According to r2SCAN, Y3ScC2Te2 in P3m1 has an unscreened Drude plasma energy of 1.72 eV, a minimum unscreened plasma energy over polarizations of 1.10 eV, a ħω of the lowest plasmon of 16.13 eV, a solar absorptance α$_s$ (opaque) of 64 %, a T$_{lum}$ (film thickness 10 nm) of 36 % and a hyperbolic bandwidth of 0.00 eV.

At the r²SCAN with HSE06 band edges level, the $\mathrm{V_{O}}$ defect in ceria (CeO$_2$) in No. 225 (growth conditions most conducive to defect formation) (remark: further charges may be stable) shows a formation energy at the VBM for charge state +2 of -5.24 eV and a formation energy at the VBM for charge state +1 of -2.26 eV.

At the r²SCAN+U level, rhombohedral Sr$_3$FeScO$_6$ in No. 167 shows an average on-site harmonic force constant for strontium of 127 N/m, an average on-site harmonic force constant for iron of 261 N/m, an average on-site harmonic force constant for scandium of 258 N/m and an average on-site harmonic force constant for oxygen of 144 N/m.

According to r²SCAN+rVV10, monoclinic C$_2$H$_{10}$Co$_2$F$_4$N$_2$O$_6$P$_2$ in No. 15 has an E$_{hull}$ of 40 meV per atom, a cohesive energy E$_c$ of 4.41 eV/atom and a density of 2.55 g cm⁻³.

At the r2SCAN level, rhombohedral Sm$_3$TbO$_6$ in No. 148 (remark: 4f levels left out) shows an E$_{hull}$ of 10 meV per atom and a density of 7.29 g cm⁻³.

According to r²SCAN with HSE06 band edges, the $\mathrm{Ni_{i}}$ defect in rhombohedral Pb$_2$ZrTiO$_6$ in No. 160 (remark: further charges may be stable) has an E(4+/3+) - E$_{VBM}$ of 0.49 eV, an E$_{CBM}$ - E(4+/3+) of 3.39 eV, an E(3+/2+) - E$_{VBM}$ of 1.13 eV, an E$_{CBM}$ - E(3+/2+) of 2.75 eV, an E(2+/1+) - E$_{VBM}$ of 2.15 eV and an E$_{CBM}$ - E(2+/1+) of 1.73 eV.

At the r2SCAN level, tetragonal Lu$_2$Pd$_2$Pb in No. 127 shows an unscreened Drude plasma energy of 4.75 eV, a minimum unscreened plasma energy over polarizations of 3.93 eV, a ħω of the lowest plasmon of 13.46 eV, a LSPR quality factor −ε′/ε″ (λ = 633 nm) of 0.12, a solar absorptance α$_s$ (opaque) of 39 % and a T$_{lum}$ (film thickness 10 nm) of 25 %.

At the r2SCAN level, NaMnAs in P4/nmm shows a m*$_{DOS}$ (electrons) of 2.6 m_e, an effective density of states for electrons at T = 300 K of 1.1e+20 cm⁻³, an energy difference from the first conduction band to the next with the same spin of 0.00 eV, an effective mass of holes of 0.69 m_e, a m$_{dh}$* of 2.6 m_e and an effective valence band density of states (300 K) of 1e+20 cm⁻³.

According to r²SCAN+rVV10, monoclinic CsRb$_2$Tl$_3$Cl$_6$ in No. 12 has a cell volume per atom of 35 Å3/atom.

According to r2SCAN, monoclinic Ca$_2$PtZn in No. 11 has a ⟨V$_{Bader}$⟩(Ca) of 15.4 Å³, a ⟨V$_{Bader}$⟩(Pt) of 38.5 Å³ and a ⟨V$_{Bader}$⟩(Zn) of 28.1 Å³.

According to r2SCAN, monoclinic Zr$_2$Cu (2 0 $\bar{1}$) in No. 12 has a γ$_{surf}$ of 1.6 J/m2.

At the AM05 level, SrMgCuZn in R3m shows an E$_f$ of -0.1 eV/atom.

As measured, FeOF (rutile, P42/mnm) has a density of 4.55 g/cm³ (single crystal, X-ray density, X-ray cell). At the r²SCAN+U level, monoclinic FeOF in No. 14 shows an E$_{hull}$ of 10 meV per atom and a density of 4.52 g cm⁻³.

According to r2SCAN, tetragonal RbNa$_2$VO$_4$ in No. 121 (at the lattice parameters of KNa$_2$VO$_4$) has an electron band mass of 2.31 m_e.

According to r2SCAN, YAgP2 in P4/nmm has a 4d orbital population per Y atom (occupied states) of 2.1, a 4d orbital population per Ag atom (occupied states) of 9.8, a centre of gravity of the occupied Ag 4d states with respect to the Fermi energy of -4.77 eV, a 3p orbital population per P atom (occupied states) of 3.7 and a centre of gravity of the occupied P 3p states with respect to the Fermi energy of -2.73 eV.

At the r²SCAN with HSE06 band edges level, the $\mathrm{S_{i}}$ defect in orthorhombic BaAl$_4$S$_7$ in No. 31 shows a 0–0 transition energy for hole capture starting from charge state -2 of 2.47 eV, an E$_{rel}$ (h⁺ capture at q = -2) of 1.03 eV, an E$_{em}$ (radiative h⁺ capture, initial charge -2) of 1.44 eV and a PL band width W(300 K) for hole capture by the -2 state of 0.56 eV.